Calculated properties

formula  space group  case  theory  energy relative to the unstrained cell [meV/atom]  uniaxial stress, positive in tension [GPa]
TiGeO4  Cmmm  +0.75% uniaxial strain along [001]  BLYP  0.630  2.501